Simulation summary

At the r²SCAN level, NbPtZr2 (P4/mmm) shows an imaginary part of the interband dielectric function at 0.5 eV of 81, an imaginary part of the interband dielectric function at 0.75 eV of 67, an imaginary part of the interband dielectric function at 1 eV of 49, an imaginary part of the interband dielectric function at 1.25 eV of 36, an imaginary part of the interband dielectric function at 1.5 eV of 29 and an imaginary part of the interband dielectric function at 2 eV of 24.
At the r²SCAN level, RhSnSr (P4/nmm) (ε_[110] = +2%, uniaxial) shows a frequency of the lowest Γ-point optical mode (negative values denote imaginary frequencies) of 74.79 cm-1.
At the r²SCAN level, LiBaPuS3 (Cmcm) shows a mean Li Bader volume of 3.4 Å^3, a mean Ba Bader volume of 27.2 Å^3, a mean Pu Bader volume of 20.5 Å^3 and a mean S Bader volume of 32.4 Å^3.
At the r²SCAN+rVV10 with HSE06 band edges level, MoTe2 on PtSe2 (remark: this method failed a lab check: barrier for holes) shows a valence-band edge of PtSe2 above that of MoTe2 of -0.650 eV.
According to r²SCAN+U, Co2O5Sr2 (Cm) has a heat of formation of -2.05 eV/atom.
According to HSE, SrMgZn2O4 (I-42m) has a calculated band-gap energy of 3.08 eV.
At the r²SCAN+rVV10 level, B2C8HgN8 (P-3m1) shows a me* of 1.40 m0.
At the r²SCAN level, Co2Si2Y (I4/mmm) shows a plasma energy of 4.08 eV, an rms band velocity at the Fermi level of 4.68 ×10⁵ m/s, a product of resistivity and mean free path of 14.9 ×10⁻¹⁶ Ω m², a minimum unscreened plasma frequency of 3.47 eV, a Drude plasma energy (maximum over directions) of 5.08 eV and a ρ0λ along the best axis of 10.8 ×10⁻¹⁶ Ω m².
According to r²SCAN, the Ni 2p core level of Ni3Sn4 (C2/m) (reference: NiAl, in space group 221) has a Fermi-level-referenced binding energy (BE) of 852.53 eV, a core-level ΔEb of -0.27 eV, an initial-state contribution to the core-level shift of -0.24 eV and a core-level shift due to final-state effects of -0.03 eV.
At the r²SCAN level, As2Be (P2_1/c) shows a G-modulus of 52.6 GPa, an E-modulus of 127 GPa, a Poisson's ratio (μ) of 0.20, a ρ_calc of 4.56 g/cm^3, a bulk modulus of 71.1 GPa and a universal anisotropy index A^U of 0.20.
According to r²SCAN, Dy2W3O12 (C2/c) has a high-frequency dielectric constant ε∞ of 3.89, an ionic contribution to the dielectric constant of 6.88, a refractive index of 1.97, an optical anisotropy Δn of 0.048, a reflectivity below the band gap of 0.107 and an optical polarizability of 26.7 Å³ per formula unit.
At the r²SCAN level, AlN5Zr3 (C2/m) shows a heat of formation of -1.70 eV/atom.